DFT results

tetragonal NaLi2MoO4 (P-42c, tetragonal) by DFT (r2SCAN) -> E_f -2.13 eV per atom
rhombohedral BSiPN4 (R3, rhombohedral) by optPBE-vdW -> E_f -0.87 eV per atom
rhombohedral Tl2GeTeO6 (R3, rhombohedral) by r2SCAN with spin–orbit coupling -> magnitude of the valence-band spin splitting 0.00 meV, CB spin splitting 5 meV, SOC-induced spin-splitting parameter α (conduction band) 0.16 eV Å
cubic V6GeSb (Pm-3, cubic), neutral germanium vacancy (Vac_Ge), 32-atom cell by DFT (r2SCAN) -> avg. 1NN radial relaxation around the defect (+ outward, − inward) 0.024 Å, maximum change in position of a host atom 0.025 Å
tetragonal Ir4PdAuZn6 (I4/mmm, tetragonal), +1% uniaxial strain along [001] by PET-MAD-S 1.6 (machine-learned potential) -> frequency of the lowest Γ-point optical mode (negative values denote imaginary frequencies) 54.88 cm⁻¹
R-3m HgIn(01-12) on Pm-3n W(110) by r2SCAN+rVV10 -> interfacial work of separation 2.90 J/m², minimum atom–atom distance between film and substrate 2.84 Å, contact potential difference Φ(HgIn) − Φ(W) -0.766 eV
InP0.6875Sb0.3125/AlSb on GaSb(001) by HSE06 with spin–orbit coupling -> theoretical energy gap of AlSb 1.456 eV
trigonal Ba5Pt2O9 (P321, trigonal), potassium on the barium site (KBa), site 2d at 1/3 2/3 0.25 by r2SCAN with HSE06 band edges (remark: further charges may be stable) -> trap level E_t − E_v (0/−) 0.84 eV, trap depth E_c − E_t (0/−) 2.83 eV
Ni5PtAl2 (Pbam) by DFT (r2SCAN) -> g(E_F) 0.48 per eV per atom
tetragonal Ca5As3F (I4/mcm, tetragonal) by DFT (r2SCAN) -> Pugh ratio (K/G) 1.57, compressional wave velocity 5.21 km/s, transverse sound velocity 3.06 km/s, Debye velocity 3.39 km/s, θ_D 351 K, κ_L,min 0.76 W/m·K
orthorhombic K2FeSe2 (Ibam, orthorhombic) by DFT (r2SCAN) -> incompressibility 25 GPa
tetragonal Sr5Ge2Sb (I4/mcm, tetragonal) by DFT (r2SCAN) -> incompressibility 35 GPa
CaWF5 (P21/c) by r2SCAN+U -> energy separation between the spin-up and spin-down valence band maxima 3.75 eV, energy separation between the spin-up and spin-down conduction band minima 0.29 eV
monoclinic C12H8Cl2N2 (P21/c, monoclinic) by r2SCAN+rVV10 -> unsigned quadrupole coupling constant (QCC) of Cl 67.9 MHz, highest NQR transition frequency for Cl 34.0 MHz
Ba3Si2B6O16 (P-1), interstitial H by r2SCAN with HSE06 band edges -> trap level E_t − E_v (+/−) 4.07 eV, trap depth E_c − E_t (+/−) 3.30 eV
CoPdRhS4 (Imma) by DFT (r2SCAN) -> average interband ε₂ between 800 and 2500 nm 15